We ran HSE06 on Mg4CdHgSe6 (P1) and found that its unit cell volume is 326.4 Å³ and its number of formula units Z is 1.
We ran PET-MAD-S 1.6+D3(BJ) (machine-learned potential) on Fr3HBr2 (P-3m1) and found that its unit cell volume is 252.3 Å³, its number of formula units Z is 1 and its volume per atom is 42.05 Å³.
When magnesium hexafluorogermanate (R-3) is calculated with r2SCAN, the unit cell volume (hexagonal axes) is 285.4 Å³ and the number of formula units Z is 3.
We ran r2SCAN on Ca2Os2Al2B (I4/mmm) and found that its unit cell volume is 272.4 Å³, its number of formula units Z is 2 and its volume per atom is 19.46 Å³.
We ran PBEsol on Ba12Hf6Zr5TiO36 (Pmmm) and found that its unit cell volume is 858.6 Å³ and its number of formula units Z is 1.
When CaCd2Zn2S5 (R3m) is calculated with HSE06, the unit cell volume (hexagonal axes) is 726.0 Å³ and the number of atoms in the cell is 30.
We ran r2SCAN+rVV10 on BiTa2S7 (P21/m) and found that its unit cell volume (20 atoms) is 430.8 Å³ and its volume per atom is 21.54 Å³.
We ran PBEsol on YSn3Sb4 (Pm-3m) and found that its unit cell volume (8 atoms) is 230.9 Å³.
When nickel gallate (Imma) is calculated with r2SCAN+U+rVV10, the unit cell volume (Z = 4) is 280.3 Å³ and the volume per atom is 10.01 Å³.
When AcNi2 (Fd-3m) is calculated with r2SCAN, the unit cell volume is 427.0 Å³ and the number of atoms in the cell is 24.
We ran PBEsol on NaRb2TlBr6 (R-3) and found that its unit cell volume (hexagonal axes) is 1015 Å³ and its number of formula units Z is 3.
We ran PBEsol on Al2InB3P3Sb3 (P31m) and found that its unit cell volume (Z = 1) is 239.9 Å³ and its volume per atom is 19.99 Å³.
When Mg8GeSi3O16 (Cm) is calculated with r2SCAN, the unit cell volume (56 atoms) is 547.1 Å³.
When CuFeRu2O6 (R3) is calculated with r2SCAN+U, the unit cell volume (hexagonal axes) is 311.4 Å³, the number of atoms in the cell is 30 and the volume per atom is 10.38 Å³.
We ran PBE+D3(BJ) on WSSe (P-6m2) and found that its unit cell volume (6 atoms) is 111.5 Å³.
We ran MACE-MPA-0 (machine-learned potential) on Au2CdGeSe3Te (Cm) and found that its unit cell volume (Z = 2) is 454.0 Å³.
We ran PBEsol on Li2IrMoO6 (R3) and found that its unit cell volume (hexagonal axes) is 298.2 Å³, its number of formula units Z is 3 and its volume per atom is 9.941 Å³.
We ran MACE-MPA-0 (machine-learned potential) on CdHgTeSe (Pm) and found that its unit cell volume is 269.3 Å³ and its number of formula units Z is 2.
When CsCdAlTe3 (P1) is calculated with r2SCAN, the unit cell volume (12 atoms) is 458.6 Å³.
When 15R-silicon carbide is calculated with r2SCAN+D3(BJ), the unit cell volume (hexagonal axes, 30 atoms) is 306.6 Å³.
When CoNiAs2 (P-3m1) is calculated with PET-MAD-S 1.6 (machine-learned potential), the unit cell volume is 54.88 Å³ and the number of formula units Z is 1.
We ran r2SCAN on Ge4Sn (C2/m) and found that its unit cell volume is 502.7 Å³ and its number of atoms in the cell is 20.
When Bi5V3O15 (P1) is calculated with r2SCAN+U, the unit cell volume is 325.7 Å³ and the number of formula units Z is 1.
We ran PET-OMat-S (machine-learned potential) on Zr2WMo3 (R-3m) and found that its unit cell volume (hexagonal axes) is 332.6 Å³, its number of atoms in the cell is 18 and its volume per atom is 18.48 Å³.
We ran PBEsol on TiVO4 (I41md) and found that its unit cell volume is 240.9 Å³ and its number of formula units Z is 4.
We ran HSE06 on Ag26W7O34 (C2) and found that its unit cell volume (134 atoms) is 2190 Å³.
When MgIrH3 (P-3m1) is calculated with r2SCAN, the unit cell volume (10 atoms) is 95.00 Å³.
When Hf7SnO15 (P21) is calculated with r2SCAN, the unit cell volume is 557.1 Å³ and the number of atoms in the cell is 46.
We ran PBE on Li2TiMoO6 (P4/mmm) and found that its unit cell volume (Z = 1) is 114.8 Å³ and its volume per atom is 11.48 Å³.
When MoSbAs (C2/m) is calculated with HSE06, the unit cell volume (Z = 4) is 229.1 Å³.
When γ-titanium monohydride (P42/mmc) is calculated with PET-OMAD-S (machine-learned potential), the unit cell volume is 39.00 Å³ and the number of formula units Z is 2.
When MgCdZnSe3 (P3m1) is calculated with r2SCAN, the unit cell volume is 155.4 Å³ and the number of atoms in the cell is 6.